Calculated properties

Ge1 La3 Ru1 in Pm, 99Ru Mössbauer spectroscopy by r2SCAN meta-GGA → ⟨δ⟩ relative to Ru metal -0.06 mm/s
Hf1 Ru6 Zr5 in Immm, 99Ru Mössbauer spectroscopy by r2SCAN meta-GGA → ⟨δ⟩ relative to Ru metal -0.06 mm/s
Mo1 Ru4 Sc3 in R$\bar{3}$m, 99Ru Mössbauer spectroscopy by r2SCAN meta-GGA → ⟨δ⟩ relative to Ru metal -0.06 mm/s